First-principles data

formula  symmetry  case  theory  remark  result
Fe3Ir12Mo  P4/mmm  -  DFT (r2SCAN)  -  Fe spin moment magnitude (with SOC) 3.27 Bohr magnetons
Ba3Ir2LaO9  P6_3/mmc  -  hybrid DFT (HSE06)  -  maximum absolute site-projected moment within Ir spheres 0.19 Bohr magnetons
AsCdInS  R3m  -  G0W0 with spin-orbit coupling  -  calculated band gap 0.84 eV
As2CoO4  P4_2/m  temp. 300 K  r²SCAN+U  -  frequency ω at which the normalized cumulative κL of 100 nm grains reaches 50% 63 cm-1; frequency ω at which the normalized cumulative κL of 100 nm grains reaches 90% 246 cm-1
NaInTe2  I-42d  -  r²SCAN+rVV10  -  density 4.39 g/cc; signed distance to the hull of all other phases (positive above) 23 meV/atom; cohesive energy of the solid 2.90 eV/atom
SnYbZn  P6_3mc  -  r²SCAN with spin–orbit coupling  The undoped crystal's own electrons and holes change the coefficient by 10 μV/K or more up to 10²¹ per cm³ at 300 K, up to 10²¹ at 600 K and up to 10²¹ at 900 K, and the second set's often at heavier doping and lower temperature too. Those values, of which some even have their sign reversed, hang on the overlap, and on giving electrons and holes the same relaxation time. r2SCAN can close a real gap  intrinsic Seebeck coefficient at 300 K with DOS scattering -94 μV K⁻¹; intrinsic Seebeck coefficient at 600 K with DOS scattering -88 μV K⁻¹; intrinsic Seebeck coefficient at 900 K with DOS scattering -71 μV K⁻¹
Hf3NbC2N2  P-6m2  -  SevenNet-l3i5 (machine-learned potential)  -  elastic tensor component C44 107.7 GPa; VRH Poisson's ratio 0.280; polycrystalline longitudinal sound velocity 5.856 km/s; speed of sound (shear waves, polycrystal) 3.238 km/s; θD from elastic constants 468.2 K
Ni2Pd3Pt2  C2/m  -  r²SCAN with spin–orbit coupling  -  orbital magnetic moment of platinum with spins along the b axis 0.111 Bohr magnetons
As2CaY  R-3m  -  DFT (r2SCAN)  -  density 4.49 g/cc; signed distance to the hull of all other phases (positive above) 142 meV/atom; cohesive energy of the solid 4.40 eV/atom; DOS at the Fermi level 0.68 per eV per atom
MoTa8(110)  I4/mmm  d_slab = 13.9 Å  SG4  -  E_vac − EF 4.74 eV
Co2MgTa  Fm-3m  -  DFT (r2SCAN)  -  atomic volume 13.7 Å³ per atom
FeGa2Mn  P4/mmm  -  DFT (r2SCAN)  -  largest site-resolved magnetic moment 3.35 Bohr magnetons; saturation magnetisation μ_0M_s 0.16 T; magnitude of the spin polarization at the Fermi level 2 %; ferromagnetic stabilization energy relative to the lowest competing magnetic order -93 meV per magnetic atom
AlCl6NaRb2  Fm-3m  -  r²SCAN+rVV10  -  calculated band gap 5.02 eV
AlP(110) on ZnSe(110)  -  -  r²SCAN+rVV10 with dielectric-dependent hybrid r²SCAN band edges  -  valence-band edge of AlP above that of ZnSe -0.06 eV
LaPtInO6  P312  -  optB88-vdW  -  near-Fermi-level density of states (DOS, window half-width ≈ 0.2 eV) 0.813 states/eV per atom
Ag2Ga2S3Te  C2  electrons as charge carriers  r²SCAN with spin–orbit coupling  -  (PF/τ)_max (300 K) 1.6 ×10¹⁰ W/(m K² s); (PF/τ)_max (600 K) 4.2 ×10¹⁰ W/(m K² s); (PF/τ)_max (900 K) 7.6 ×10¹⁰ W/(m K² s)